DFT results

Calculations on cubic spinel ZnIn2O4 with r2SCAN meta-GGA yield an isochoric heat capacity (50 K) of 22.4 J/(mol K), an isochoric heat capacity (100 K) of 58.1 J/(mol K), an isochoric heat capacity (200 K) of 112.7 J/(mol K), an isochoric heat capacity (298 K) of 140.0 J/(mol K), an isochoric heat capacity (600 K) of 164.5 J/(mol K) and an isochoric heat capacity (1000 K) of 170.8 J/(mol K).
With PBEsol+DMFT, we obtain for a (11-20)-oriented slab of vanadium iridium carbide V2IrC (~7 Å thick, indexed on the ordered crystal's axes, outermost Ir replaced by Co) an electronic heat capacity coefficient γ of 16.472 mJ/(mol K²).
Calculations on the nickel sulfide Ni3S (Cmcm, orthorhombic) (+1.5% biaxial strain parallel to (001)) with PBEsol+DMFT yield an electronic heat capacity coefficient γ of 14.632 mJ/(mol K²).
Calculations on VRuRhPt (Pmmm) with DFT (PBEsol) yield a lowest optical phonon at the zone centre (negative if imaginary) of 57.71 cm⁻¹, a mean linear thermal expansion coefficient at 300 K of 8.187 10⁻⁶/K, a mean Grüneisen parameter at 300 K of 2.521, a heat capacity at constant pressure at 300 K of 97.28 J/(mol K) and an entropy at 298.15 K of 125.76 J/(mol K).
With PBEsol+DMFT, we obtain for HfWVTe6 (P3m1) an electronic heat capacity coefficient γ of 23.022 mJ/(mol K²).
Calculations on Y2Pd3Ag2 intermetallic (C2/m, monoclinic) with r2SCAN meta-GGA yield an energy above hull of 59 meV/atom, a cohesive energy of 4.38 eV/atom, a states at Fermi level of 0.47 per eV per atom, an unenhanced Sommerfeld coefficient of 7.84 mJ/(mol K²) and a density of 8.60 g/cm³.
With PBEsol+DMFT, we obtain for W2Ta3Ni intermetallic (P4/mmm, tetragonal) (+6.75% [001]/[100] shear strain) an electronic heat capacity coefficient γ of 13.344 mJ/(mol K²).
With r2SCAN meta-GGA, we obtain for Sc2ZnGa intermetallic (P4/mmm, tetragonal) an energy above hull of 14 meV/atom, a cohesive energy of 3.64 eV/atom, a states at Fermi level of 0.62 per eV per atom, an unenhanced Sommerfeld coefficient of 5.84 mJ/(mol K²) and a density of 5.05 g/cm³.
Calculations on the hafnium manganese phosphide HfMn3P2 (C2/m, monoclinic) with r2SCAN meta-GGA yield an energy above hull of 85 meV/atom, a cohesive energy of 4.53 eV/atom, a states at Fermi level of 0.43 per eV per atom, an unenhanced Sommerfeld coefficient of 6.12 mJ/(mol K²), a density of 8.40 g/cm³ and a formation energy with spin-orbit coupling of -0.723 eV/atom.
With r2SCAN+rVV10, harmonic, we obtain for Al2SiTe (I-42d, tetragonal) a ratio of the lowest phonon gap's upper edge to its lower (1 if there is no gap) by r2SCAN of 1.05, a zero-point energy by r2SCAN of 43.6 meV per atom and a vibrational entropy at 298 K by r2SCAN of 114.0 J/(mol K).
With PBEsol+DMFT, we obtain for CoAu2Al2 intermetallic (I4/mmm, tetragonal) (cell parameters taken from CoCu2Al2) an electronic heat capacity coefficient γ of 27.020 mJ/(mol K²).
Calculations on the hafnium titanium phosphide Hf2TiP2 (P4/mbm, tetragonal) with r2SCAN meta-GGA yield an energy above hull of 93 meV/atom, a cohesive energy of 6.05 eV/atom, a states at Fermi level of 0.32 per eV per atom, an unenhanced Sommerfeld coefficient of 3.80 mJ/(mol K²), a density of 9.56 g/cm³ and a formation energy with spin-orbit coupling of -1.210 eV/atom.